{"compound": "Pd3ScS4", "space_group": "Pm-3n", "method": "DFT (r2SCAN)", "C_abs/V of a small sphere in water (400–700 nm) [μm²/μm³]": 12, "C_abs/V of a small sphere in water (700–1350 nm) [μm²/μm³]": 5.0}
{"compound": "ScHf2Zn2", "space_group": "Cmcm", "method": "DFT (r2SCAN)", "C_abs/V of a small sphere in water (400–700 nm) [μm²/μm³]": 14, "C_abs/V of a small sphere in water (700–1350 nm) [μm²/μm³]": 4.5}
{"compound": "Ni2Au3Zn4", "space_group": "C2/m", "method": "DFT (r2SCAN)", "C_abs/V of a small sphere in water (400–700 nm) [μm²/μm³]": 17, "C_abs/V of a small sphere in water (700–1350 nm) [μm²/μm³]": 4.6}
{"compound": "Sr3Zn2In9", "space_group": "Immm", "method": "DFT (r2SCAN)", "C_abs/V of a small sphere in water (400–700 nm) [μm²/μm³]": 12, "C_abs/V of a small sphere in water (700–1350 nm) [μm²/μm³]": 4.1}